At the DFT (r2SCAN) level, Ta2BS [P6_3/mmc] shows a per-atom electron population of the occupied Ta(5d) states of 3.9, a centroid of the occupied Ta 5d PDOS (EF = 0) of -4.04 eV, a per-atom electron population of the occupied B(2p) states of 2.6, a centroid of the occupied B 2p PDOS (EF = 0) of -3.95 eV, a per-atom electron population of the occupied S(3p) states of 4.5 and a centroid of the occupied S 3p PDOS (EF = 0) of -6.13 eV.

At the DFT (r2SCAN) level, SrTi(AsO4)2 [P-3] shows a per-atom electron population of the occupied O(2p) states of 5.0 and a normalized first moment of the occupied O 2p projected density of states about the VBM of -2.43 eV.

According to DFT (r2SCAN), CrCo4Ga3 [P4/mmm] has a per-atom electron population of the occupied Ga(4p) states of 2.4 and a centroid of the occupied Ga 4p PDOS (EF = 0) of -4.49 eV.

According to r²SCAN+rVV10, K2PmHoTe4 [P2/m] has a per-atom electron population of the occupied Te(5p) states of 4.8 and a normalized first moment of the occupied Te 5p projected density of states about the VBM of -1.68 eV.

According to DFT (r2SCAN), PbCrOsO6 [P312] has a per-atom electron population of the occupied Os(5d) states of 5.0, a normalized first moment of the occupied Os 5d projected density of states about the VBM of -5.63 eV, a per-atom electron population of the occupied O(2p) states of 4.8 and a normalized first moment of the occupied O 2p projected density of states about the VBM of -4.06 eV.

According to DFT (r2SCAN), FeGa2S4 [I-4] has a per-atom electron population of the occupied Fe(3d) states of 6.3, a normalized first moment of the occupied Fe 3d projected density of states about the VBM of -3.17 eV, a per-atom electron population of the occupied Ga(4s) states of 1.0, a normalized first moment of the occupied Ga 4s projected density of states about the VBM of -8.59 eV, a per-atom electron population of the occupied Ga(4p) states of 1.7 and a per-atom electron population of the occupied S(3p) states of 4.7.

According to r²SCAN+rVV10, Rb2VTeSe2 [C2/m] has a per-atom electron population of the occupied Rb(4p) states of 6.0, a normalized first moment of the occupied Rb 4p projected density of states about the VBM of -11.15 eV, a per-atom electron population of the occupied V(3d) states of 3.8, a normalized first moment of the occupied V 3d projected density of states about the VBM of -2.01 eV, a per-atom electron population of the occupied Te(5s) states of 1.8 and a normalized first moment of the occupied Te 5s projected density of states about the VBM of -10.08 eV.

At the DFT (r2SCAN) level, TaFe2Rh [P4/mmm] shows a per-atom electron population of the occupied Ta(5d) states of 4.0, a centroid of the occupied Ta 5d PDOS (EF = 0) of -3.24 eV, a per-atom electron population of the occupied Fe(3d) states of 6.7, a centroid of the occupied Fe 3d PDOS (EF = 0) of -2.48 eV, a per-atom electron population of the occupied Rh(4d) states of 8.3 and a centroid of the occupied Rh 4d PDOS (EF = 0) of -3.40 eV.

According to DFT (r2SCAN), Fe5Sn [Cmmm] has a per-atom electron population of the occupied Fe(3d) states of 6.8, a centroid of the occupied Fe 3d PDOS (EF = 0) of -2.55 eV, a per-atom electron population of the occupied Sn(5s) states of 1.4, a centroid of the occupied Sn 5s PDOS (EF = 0) of -8.86 eV, a per-atom electron population of the occupied Sn(5p) states of 3.4 and a centroid of the occupied Sn 5p PDOS (EF = 0) of -4.27 eV.

According to DFT (r2SCAN), Dy3Fe2Si3 [Cmcm] has a per-atom electron population of the occupied Dy(5d) states of 2.2, a centroid of the occupied Dy 5d PDOS (EF = 0) of -2.30 eV, a per-atom electron population of the occupied Fe(3d) states of 6.8, a centroid of the occupied Fe 3d PDOS (EF = 0) of -2.39 eV, a per-atom electron population of the occupied Si(3p) states of 3.1 and a centroid of the occupied Si 3p PDOS (EF = 0) of -2.70 eV.

According to DFT (r2SCAN), MnNi2 [C2/m] has a per-atom electron population of the occupied Mn(3d) states of 5.7, a centroid of the occupied Mn 3d PDOS (EF = 0) of -2.59 eV, a per-atom electron population of the occupied Ni(3d) states of 8.8 and a centroid of the occupied Ni 3d PDOS (EF = 0) of -2.16 eV.

At the DFT (r2SCAN) level, LaScMg4 [Cm] shows a per-atom electron population of the occupied La(5d) states of 3.2, a centroid of the occupied La 5d PDOS (EF = 0) of -1.19 eV, a per-atom electron population of the occupied La(4f) states of 0.1, a centroid of the occupied La 4f PDOS (EF = 0) of -0.69 eV, a per-atom electron population of the occupied Sc(3d) states of 1.9 and a centroid of the occupied Sc 3d PDOS (EF = 0) of -0.86 eV.